| Compound | Space group | Method | Result |
|---|---|---|---|
| ordered Sc<sub>0.5</sub>Ga<sub>0.5</sub>N | #129 | M06-SX | cell volume (8 atoms) 84.23 Å³ |
| LaIrGe<sub>3</sub> (lanthanum iridium germanide) | #107 | PBEsol | volume of the unit cell 195.6 Å³; number of formula units Z 2; volume per atom 19.56 Å³ |
| W<sub>2</sub>NiPt intermetallic | #139 | r2SCAN | unit cell volume 458.3 Å³; number of formula units Z 8 |
| V<sub>6</sub>MnCo intermetallic | #200 | SevenNet-l3i5 (machine-learned potential) | unit cell volume 100.8 Å³; number of formula units Z 1 |
| MgBe<sub>2</sub>S<sub>3</sub> (magnesium beryllium sulfide) | #36 | r2SCAN+rVV10 | unit cell volume 400.8 Å³; number of formula units Z 4 |
| Al5 Bi2 Ga1 P1 Sb3 | #8 | PBEsol | cell volume V 680.6 Å³; number of atoms in the cell 24 |
| In<sub>2</sub>Sc<sub>3</sub>N<sub>5</sub> (indium scandium nitride) | #166 | CHGNet 0.3.0 (machine-learned potential) | unit cell volume (hexagonal axes) 362.2 Å³; number of formula units Z 3 |
| CoCu<sub>6</sub>Al intermetallic | #166 | PBEsol | volume of the conventional unit cell (hexagonal axes, 24 atoms) 277.4 Å³ |
| F7 O1 P1 | #2 | r2SCAN+rVV10 | volume of the conventional unit cell (18 atoms) 240.7 Å³ |
| Br3 Ca2 P1 Sn1 | #123 | rev-vdW-DF2 | unit cell volume 203.7 Å³; number of formula units Z 1 |
| TiWRh2 | P4/mmm | PBE | unit-cell volume (4 atoms) 59.87 Å³ |
| YScInN<sub>3</sub> (yttrium scandium indium nitride) | #156 | PBE | volume of the conventional unit cell (6 atoms) 78.42 Å³ |
| Al1 Cl4 I3 | #31 | r2SCAN+rVV10 | conventional cell volume 559.4 Å³; number of atoms in the cell 16 |
| NaMg<sub>4</sub>AlP<sub>4</sub> (sodium magnesium aluminum phosphide) | #12 | LAK | volume of the unit cell (40 atoms) 790.0 Å³ |
| V<sub>2</sub>Pd<sub>2</sub>Pt intermetallic | #71 | r2SCAN | volume of the unit cell (Z = 2) 144.3 Å³; volume per atom 14.43 Å³ |
| Fe<sub>5</sub>Pb intermetallic | #164 | optB88-vdW | conventional cell volume 81.80 Å³; number of formula units Z 1; volume per atom 13.63 Å³ |
| CdO (cadmium oxide) | #136 | LDA | unit-cell volume 131.4 Å³; number of atoms in the cell 8; volume per atom 16.43 Å³ |
| ordered Ta<sub>0.5</sub>Nb<sub>0.5</sub>Co<sub>2</sub> | #216 | PBE | cell volume V (24 atoms) 303.4 Å³ |
| Rb<sub>2</sub>CaCoCl<sub>6</sub> (rubidium calcium cobalt chloride) | #166 | r2SCAN+U+rVV10 | cell volume (hexagonal axes) 797.7 Å³; number of atoms in the cell 30 |
| CsCl-type LaAs | - | PBEsol | unit cell volume (2 atoms) 50.20 Å³ |
| B1 Hf5 Si3 | #193 | r2SCAN+rVV10 | cell volume 298.3 Å³; number of atoms in the cell 18 |
| vacancy-ordered double perovskite Cs<sub>2</sub>HfI<sub>6</sub> | - | PBEsol | cell volume 1529 Å³; number of atoms in the cell 36 |
| BaMg<sub>4</sub>O<sub>5</sub> (barium magnesium oxide) | #82 | r2SCAN | unit-cell volume (Z = 2) 274.0 Å³ |
| F3 Sb1 | #194 | PET-OMat-S (machine-learned potential) | volume of the unit cell (Z = 2) 100.4 Å³; volume per atom 12.55 Å³ |
| Li<sub>5</sub>Lu<sub>5</sub>Mg<sub>2</sub>O<sub>12</sub> (lithium lutetium magnesium oxide) | #137 | r2SCANh | conventional cell volume 543.4 Å³; number of formula units Z 2 |
| WPtNi<sub>2</sub> intermetallic | #119 | MACE-MPA-0 (machine-learned potential) | cell volume V (8 atoms) 106.2 Å³ |
| AgZnNbO<sub>4</sub> (silver zinc niobium oxide) | #82 | PET-OMat-S+D3(BJ) (machine-learned potential) | unit cell volume (Z = 2) 233.0 Å³ |
| CoIn6 | P4/mmm | HISS | unit cell volume 158.5 Å³; number of formula units Z 1 |
| B24 K1 N6 Sb6 Sc21 | #189 | PBEsol | unit cell volume 774.9 Å³; number of formula units Z 1 |
| C<sub>34</sub>H<sub>30</sub>N<sub>4</sub>O<sub>2</sub> | #2 | r2SCAN+rVV10 | cell volume 643.3 Å³; number of atoms in the cell 70 |
| Ba2TiSnO6 | P4/mmm | r2SCAN | conventional cell volume 134.7 Å³; number of formula units Z 1 |
| Ce<sub>4</sub>AuZnCu<sub>2</sub> intermetallic | #47 | PBE | unit cell volume 172.9 Å³; number of formula units Z 1 |